DFT results

[r²SCAN+rVV10] C14H12N2O4 (space group P-1): formation energy per atom = -0.29 eV/atom
[derived from AMSET without the carriers' screening of phonons (r²SCAN's bands fitted to HSE06's, with spin-orbit coupling), and from the phonons' Boltzmann equation (r²SCAN)] CsAg(SeO4)2 (space group No. 12): ZT_max (n-type, T = 600 K, κph scaled from 300 K) = 0.295
[HISS] Cd2Hg3S5 (space group R3m): calculated minimum direct band gap = 1.354 eV
[r²SCAN+rVV10 shifted to the HSE06 gap] Cs2Rh3S4 (space group No. 69): refractive index n along [100] at λ = 589 nm = 3.25, refractive index at 589 nm for light polarized along b = 3.24, index of refraction along c at a wavelength of 589 nm = 2.59
[r²SCAN and r²SCAN+rVV10] Ba2CdAs2 (space group No. 36) (remark: signs depend on the cell's orientation): electro-optic coefficient r13 = 1.11 pm/V, electro-optic coefficient r33 = -0.96 pm/V, electro-optic coefficient r51 = 0.74 pm/V, electro-optic coefficient r23 = 0.37 pm/V, electro-optic coefficient r42 = -0.24 pm/V
[r²SCAN+rVV10] CsLiThBr6 (space group No. 163): E_hull = 54 meV per atom, energy of cohesion = 3.88 eV/atom, mass density = 3.94 g/cm³, energy of formation including the spin-orbit interaction = -1.923 eV/atom
[r2SCAN meta-GGA] Ra2InTaO6 (space group No. 225): E_hull = 0.0 meV per atom, energy of cohesion = 5.93 eV/atom, mass density = 9.47 g/cm³, energy of formation including the spin-orbit interaction = -2.893 eV/atom
[r2SCAN meta-GGA] K4CdP2 (space group No. 166): incompressibility = 18 GPa